DFT results

| Compound | Symmetry | Method | Result |
|---|---|---|---|
| AgBiOI2 | P21/m | PBEsol | volume of the unit cell (Z = 2) 258.2 Å³; volume per atom 25.82 Å³ |
| HgSrCl3 | R3c, no. 161 | PBEsol | volume of the unit cell (hexagonal axes) 905.8 Å³; number of atoms in the cell 30 |
| SnSi7 | Cmm2, no. 35 | PBEsol | volume of the unit cell 365.1 Å³; number of atoms in the cell 16 |
| TaHfC2 | R-3m, no. 166 | r²SCAN | volume of the unit cell (hexagonal axes) 140.6 Å³; number of atoms in the cell 12; volume per atom 11.72 Å³ |
| BaSi6N8 | Imm2, no. 44 | r²SCAN | volume of the unit cell 359.4 Å³; number of formula units Z 2; volume per atom 11.98 Å³ |
| Sc2Y2As3S | Cmmm, no. 65 | HISS | volume of the unit cell (Z = 2) 349.8 Å³ |
| Zr3Hf2N5 | I4/mmm, no. 139 | r²SCAN | volume of the unit cell (20 atoms) 237.4 Å³; volume per atom 11.87 Å³ |
| MoMn2MgO6 | Pna21, no. 33 | r2SCAN+U | volume of the unit cell 459.6 Å³; number of formula units Z 4 |
| MoTi | R-3m, no. 166 | r²SCAN | volume of the unit cell (hexagonal axes, 6 atoms) 97.13 Å³; volume per atom 16.19 Å³ |
| KN3 (potassium azide) | R-3m, no. 166 | vdW-DF3-opt2 | volume of the unit cell (hexagonal axes) 235.4 Å³; number of atoms in the cell 12 |
| Ga3In2PAs4 | Imm2, no. 44 | r²SCAN | volume of the unit cell 487.7 Å³; number of formula units Z 2 |
| ZrCuKTe3 | P21/m, no. 11 | r2SCAN+rVV10 | volume of the unit cell (12 atoms) 357.1 Å³ |
| AlCu2Se3 | Cc, no. 9 | r2SCAN+rVV10 | volume of the unit cell 502.8 Å³; number of atoms in the cell 24; volume per atom 20.95 Å³ |
| KSnF3 (potassium trifluorostannate(II)) | P-1, no. 2 | r²SCAN | volume of the unit cell (Z = 8) 746.0 Å³ |
| BeMgSe2 | Pmn21, no. 31 | r2SCAN+rVV10 | volume of the unit cell (80 atoms) 1515 Å³ |
| ZnPtY | I4mm, no. 107 | MACE-MPA-0 (machine-learned potential) | volume of the unit cell (Z = 2) 118.7 Å³; volume per atom 19.78 Å³ |
| Cu2GeS3 (copper germanium sulfide) | Imm2, no. 44 | PET-OMat-S (machine-learned potential) | volume of the unit cell (Z = 2) 225.9 Å³ |
| MgSn2ZnO4 | Cmmm | WC | volume of the unit cell 219.7 Å³; number of formula units Z 2 |
| CdNa4OF4 | I4/mmm, no. 139 | r²SCAN | volume of the unit cell 246.8 Å³; number of formula units Z 2 |
| MgLaBN | P4/nmm, no. 129 | r²SCAN | volume of the unit cell 126.8 Å³; number of atoms in the cell 8; volume per atom 15.85 Å³ |
| Ta2LaNaO7 | I-4m2, no. 119 | HSE06 | volume of the unit cell 323.4 Å³; number of formula units Z 2; volume per atom 14.70 Å³ |
| L12 Rh3V | - | MS1 | volume of the unit cell 53.46 Å³; number of atoms in the cell 4; volume per atom 13.37 Å³ |
| AgKC2 | P4/mmm, no. 123 | PET-MAD-S 1.6+D3(BJ) (machine-learned potential) | volume of the unit cell (4 atoms) 92.82 Å³ |
| Ta3ScC4 | Pm-3m, no. 221 | r²SCAN | volume of the unit cell (Z = 1) 90.08 Å³ |
| Rb2K3Cu7P4 | P-3m1 | r²SCAN | volume of the unit cell (Z = 1) 390.9 Å³ |
| V2NaSe4 | P21/m, no. 11 | r²SCAN | volume of the unit cell 322.8 Å³; number of atoms in the cell 14; volume per atom 23.06 Å³ |
| Cu3TlRb4F12 | Im-3m, no. 229 | r2SCAN+U | volume of the unit cell (Z = 2) 603.6 Å³ |
| In3Al | P63/mmc, no. 194 | PBEsol | volume of the unit cell 188.6 Å³; number of formula units Z 2 |
| ScCu2LuO4 | P-3m1, no. 164 | r2SCAN+U | volume of the unit cell 109.1 Å³; number of atoms in the cell 8; volume per atom 13.64 Å³ |
| Ga3AlN3Sb | Cm | PET-MAD-S 1.6 (machine-learned potential) | volume of the unit cell 233.6 Å³; number of formula units Z 2; volume per atom 14.60 Å³ |
| SnPb8SiGe2 | I4/mmm, no. 139 | r²SCAN | volume of the unit cell (24 atoms) 750.2 Å³ |
| FeNi2Ir3 | C2/m | r²SCAN | volume of the unit cell 154.6 Å³; number of formula units Z 2 |